Simulation summary

crystal; space group; theory; result
Br4 Fr2 Zn1; P21/m, no. 11; r2SCAN+rVV10; "NN Zn–Br separation 2.40 Å; NN Fr–Br separation 3.60 Å"
Am1 Na3 O8 V2; P21/c, no. 14; r2SCAN meta-GGA; "NN V–O separation 1.67 Å; NN Na–O separation 2.29 Å; NN Am–O separation 2.33 Å"